Simulation summary

Formula, Symmetry, Method, Remark, Magnetic moment [μB/formula unit]
alpha-Si3N4, P31c, r²SCAN, -, 0.00
rhombohedral Br3 Cl11 P4, R3, r2SCAN+D4, -, 0.00
tetragonal Cd1 Na1 Pb1, P4/nmm, PBE, -, 0.00
orthorhombic K1 Ni1 S3 Ta1, Cmcm, PBE, -, 0.00
orthorhombic Ba1 Cs2 Nb2 O7, Fmm2, r²SCAN, -, 0.00
NiPd2O5, Cmcm, r2SCAN+U, -, 0.00
tetragonal Cd1 Cs1 Sb1, P4/nmm, r²SCAN, -, 0.00
monoclinic Cs1 O6 Sb1 Ti2, P21/m, r²SCAN, -, 0.00
monoclinic N2 Na1 U1, C2/c, r²SCAN, -, 0.00
tetragonal Ru2 Ta5 V1, I4/mmm, r2SCAN+rVV10, -, 0.00
orthorhombic Al1 F6 Rb1 Tl2, Immm, r²SCAN, -, 0.00
MnSnTa2O8, C2/m, PW91, another spin order may be lower, 5.00
cubic Ga1 Pt1 Ta1, F-43m, HSE06, -, 0.00
tetragonal Co4 In2 Nb1 Ta1, P4/mmm, r²SCAN, -, 4.0
Na5Li6Mg2, P6/mmm, r²SCAN, -, 0.00
tetragonal Al5 Ga1 Y2, I4/mmm, r²SCAN, -, 0.00